Computed values

According to r2SCAN meta-GGA, Al1 Rh3 Sc2 (space group No. 123) has a d_NN(Rh–Al) of 2.64 Å and a d_NN(Sc–Rh) of 2.75 Å.
According to r2SCAN+U, Cu3MgNi4O12 (space group Im-3) has a d_NN(Cu–O) of 1.84 Å, a d_NN(Ni–O) of 1.91 Å and a d_NN(Mg–O) of 2.50 Å.
At the r2SCAN meta-GGA level, zinc-blende AlAs (space group F-43m) shows a d_NN(Al–As) of 2.46 Å.
At the r2SCAN+U level, Dy1 Mo1 O6 Sr2 (space group No. 14) shows a d_NN(Mo–O) of 1.93 Å, a d_NN(Dy–O) of 2.21 Å and a d_NN(Sr–O) of 2.51 Å.
At the r2SCAN+rVV10 level, Br1 Cs2 H1 (space group No. 160) shows a d_NN(Cs–H) of 3.21 Å and a d_NN(Cs–Br) of 3.56 Å.
At the r2SCAN meta-GGA level, Ga1 Mg1 Sc1 Zn1 (space group No. 216) shows a d_NN(Mg–Zn) of 2.85 Å, a d_NN(Sc–Ga) of 2.85 Å and a d_NN(Sc–Zn) of 2.85 Å.
According to r2SCAN+rVV10, Np2 Pu1 Rb3 S6 (space group No. 12) has a d_NN(Pu–S) of 2.82 Å, a d_NN(Np–S) of 2.83 Å and a d_NN(Rb–S) of 3.33 Å.
According to r2SCAN meta-GGA, TiNb6Mo2 (space group C2/m) has a d_NN(Nb–Mo) of 2.75 Å, a smallest niobium–niobium separation d_min of 2.76 Å and a d_NN(Ti–Mo) of 2.79 Å.
At the r2SCAN meta-GGA level, Ge1 La3 Na1 S7 (space group No. 173) shows a d_NN(Ge–S) of 2.19 Å, a d_NN(Na–S) of 2.76 Å and a d_NN(La–S) of 2.93 Å.
According to r2SCAN meta-GGA, Ti2CuAs3 (space group P-4m2) has a d_NN(Cu–As) of 2.50 Å and a d_NN(Ti–As) of 2.61 Å.
According to r2SCAN+rVV10, C10H16N2S4 (space group P-1) has a d_NN(C–H) of 1.09 Å, a d_NN(C–N) of 1.32 Å and a d_NN(C–S) of 1.65 Å.
At the r2SCAN meta-GGA level, Ca2 Cu1 Pt1 (space group No. 38) shows a d_NN(Pt–Cu) of 2.53 Å, a d_NN(Ca–Cu) of 2.98 Å and a d_NN(Ca–Pt) of 3.01 Å.